Computed values

We ran r²SCAN with HSE06 band edges on an interstitial Li atom in orthorhombic SbP5O14 (Pnma, no. 62) (remark: further charges may be stable) and found that its ZPL for capture of a valence-band hole (initial charge state 0) is 5.06 eV, its reorganization energy for hole capture by the q = 0 defect is 1.61 eV, its avg. phonon energy (h⁺ capture at q = 0) is 58 meV, its classical energy barrier for hole capture by multiphonon emission at charge 0 is 1.85 eV, its Eem (radiative h⁺ capture, initial charge 0) is 3.45 eV and its PL FWHM (300 K, hole capture, initial charge 0) is 0.80 eV.